Calculated properties

| compound | symmetry | functional | remark | result |
|---|---|---|---|---|
| CaSrCl2 | R-3m, #166 | r2SCAN | - | unit cell volume (hexagonal axes) 443.8 Å³; number of formula units Z 3 |
| RuPtNiSi3 | R3m | SG4 | - | unit cell volume (hexagonal axes, Z = 3) 259.3 Å³ |
| W2TiVO8 | Cmmm | PBE | doubtful | unit cell volume (Z = 2) 261.4 Å³ |
| Pd2Pt2Ge | Pm | BEEF-vdW | - | unit cell volume 83.49 Å³; number of formula units Z 1 |